Computed values

Tl2GeBr4 in C2/m was studied in r2SCAN+rVV10, where its calculated least direct gap with spin-orbit coupling equals 1.71 eV. TiZnSb (titanium zinc antimonide) in P4/nmm was studied in r2SCAN, where its shear modulus equals 52.5 GPa, its Young's modulus equals 131 GPa, its Poisson ratio equals 0.25, its density equals 6.82 g/cm³, its hydrostatic bulk modulus equals 86.4 GPa and its universal anisotropy index equals 0.21. The F_O defect in Sr6TiO8 (strontium titanium oxide) in Fm-3m (Wyck. 24e, frac. coords [0.2, 0, 0]) was studied in r2SCAN with HSE06 band edges (remark: further charges may be stable; Its formation energy is below zero at every Fermi level, so either the crystal takes up this defect in bulk, or a competing phase that would limit it isn't listed), where its emission width at 300 K (hole capture at charge 0) equals 0.66 eV. TiGaSi (titanium gallium silicide) in Cmcm ((001) plane strained biaxially by +1.2%) was studied in SevenNet-0 (machine-learned potential), where its lowest optical phonon at the zone centre (negative if imaginary) equals 62.33 cm⁻¹. Within r2SCAN, Cu2TiSn in P4/mmm is found to have a reflectance (450 nm) of 43 %, a reflectance (550 nm) of 39 %, a reflectance (633 nm) of 47 % and a reflectance (650 nm) of 49 %. Within r2SCAN, a Mo3Si/Si(110) Schottky junction is found to have an interface energy of 1.28 J/m². Within HSE06, In on S's site in AuInS in P21/c (remark: further charges may be stable) is found to have a transition level above valence band (0/-1) of 1.08 eV and a transition level below conduction band (0/-1) of 0.30 eV. La3MnGaSe7 in P63 was studied in r2SCAN+rVV10 and HSE06, where its largest longitudinal e equals 1.60 C/m², its largest longitudinal d equals 64.2 pC/N, its largest shear d equals 70.3 pC/N, its size of hydrostatic d equals 11.9 pC/N, its largest longitudinal g equals 203 mV m/N and its largest thickness coupling k2 equals 17.5 %. K2TeBr2Cl4 in I4/m was studied in r2SCAN+rVV10, where its field gradient Vzz (K) equals -0.85 ×10²¹ V/m², its field gradient's asymmetry (K) equals 0.00, its quadrupole coupling size (K) equals 1.23 MHz, its highest NQR line (K) equals 0.616 MHz, its field gradient Vzz (Te) equals -7.47 ×10²¹ V/m² and its field gradient's asymmetry (Te) equals 0.00. Gd2S3-type Y2O3 in Pnma (+1.6% biaxial strain in the (001) plane) was studied in PBEsol, where its mean electron mass equals 0.70 electron masses. Ti3O3N2 in Cmcm was studied in r2SCAN, where its calculated band gap equals 1.86 eV. the interface of In0.0625Ga0.9375As with AlAs on AlAs(001) was studied in HSE06 with spin–orbit coupling, where its electron barrier from the first layer into the second equals 0.204 eV, its hole barrier from the first layer into the second equals 0.608 eV, its calculated first layer's gap equals 1.181 eV and its calculated second layer's gap equals 1.992 eV. Within r2SCAN with HSE06 band edges, a Tm/ZnSe(110) Schottky junction (remark: this method failed a lab check: a barrier's change between two contacts on one III–V crystal; this method failed a lab check: a barrier's change between two nitrides or other such compounds on Si or Ge; 4f levels left out) is found to have an electron barrier of 0.103 eV and a hole barrier of 2.19 eV. The (013) surface of (O2)PdF5 in P1 (ending in F (out of (O2)PdF5) over PdF4 (out of (O2)PdF5) and (O2)PdF5 and, on the other side, ending in O2F (out of (O2)PdF5) over O2PdF4 (out of (O2)PdF5) and (O2)PdF5) was studied in r2SCAN+rVV10 (remark: The work function lies outside the usual range, so it may be wrong), where its mean surface energy equals 0.28 J/m² and its mean tensile surface stress averaged over directions equals -0.2 N/m. Within vdW-DF2, TaTiCN in R3m is found to have a density of states within about 0.2 eV of the Fermi level of 0.353 states/eV per atom, a mean Fermi velocity of 6.224 10⁵ m/s, a Drude plasma energy (mean over directions) of 6.517 eV, a Drude plasma energy (in the basal plane) of 7.169 eV, a Drude plasma energy (along c) of 4.962 eV and a resistivity times mean free path, ρλ (mean over directions) of 8.386 10⁻¹⁶ Ω m². Within r2SCAN with spin–orbit coupling, the Cu-Co-Ga compound Cu2CoGa in F-43m is found to have an orbital moments (spins along c, Co) of 0.064 μB and an orbital moments (spins along a, Co) of 0.064 μB. Within HSE06, Cd5HgS3Te3 in Cm is found to have a calculated smallest direct gap of 1.106 eV. Holes in C10H8AgN3O2 in P2/c was studied in r2SCAN with spin–orbit coupling (remark: The undoped crystal's own electrons and holes change the coefficient by 10 μV/K or more up to 10¹⁹ per cm³ at 900 K, and the second set's often at heavier doping and lower temperature too. Those values hang on the gap, and on giving electrons and holes the same relaxation time. r2SCAN usually makes a gap too narrow. HSE06 gives these bands a gap of 2.16 eV), where its Seebeck coefficient at 600 K (doping 1e+18 per cm³) equals 740 μV/K, its Seebeck coefficient at 600 K (doping 1e+19 per cm³) equals 542 μV/K, its Seebeck coefficient at 600 K (doping 1e+20 per cm³) equals 344 μV/K and its Seebeck coefficient at 600 K (doping 1e+21 per cm³) equals 145 μV/K. Within PBEsol, MnNi3Se2S2 in Cmm2 is found to have a density of 5.459 g/cm³, a mean distance to the nearest neighbour of 2.182 Å, a lattice constant a of 7.210 Å, a lattice constant b of 7.401 Å, a lattice constant c of 5.165 Å and a mean distance from the Mn site to its 10 nearest neighbours of 2.434 Å. The Cl_O defect in lithium orthoantimonate in P2/c (4g position, fractional coordinates 0.26, 0.14, 0.02, growth environment where the defect forms most readily) was studied in r2SCAN with HSE06 band edges, where its formation energy with Fermi level at valence band top (charge +1) equals -1.21 eV and its formation energy with Fermi level at valence band top (charge -1) equals 7.31 eV. Within HSE06, the (01-1) facet of BaTi10O20 (barium titanium oxide) in P-1 (Ba-terminated, with 5 O beneath, from the bulk band edges) is found to have a surface electron affinity of 3.10 eV. Within r2SCAN, the W 4f core level of tungsten(VI) oxide in Pbcn (reference: tungsten, in space group 229) is found to have a binding energy from the valence band top of 33.06 eV, a binding energy shift of 1.66 eV, an initial state part of the shift of 0.20 eV and a screening part of the shift of 1.46 eV. Within r2SCAN, Pt12Ga3Sb (platinum gallium antimonide) in P4/mmm is found to have a plasma frequency of 2.30 eV, a rms Fermi velocity of 2.67 ×10⁵ m/s, a resistivity times mean free path of 27.0 ×10⁻¹⁶ Ω m², a lowest plasma frequency of 1.34 eV, a highest plasma frequency of 2.65 eV and a resistivity times mean free path along best axis of 21.1 ×10⁻¹⁶ Ω m². Within r2SCAN with HSE06 band edges, Tm on Sr's site in SrZn2(AsO4)2 in P21/c is found to have a unpaired electrons outside 4f shells (charge +1) of 0.00, a unpaired electrons outside 4f shells (charge 0) of 1 and a unpaired electrons outside 4f shells (charge -1) of 0.00.